Calculated properties

- Na6Be2O5 [P4_2/mnm, tetragonal]: r²SCAN conventional cell volume (Z = 2) 322.9 Å³, volume per atom 12.42 Å³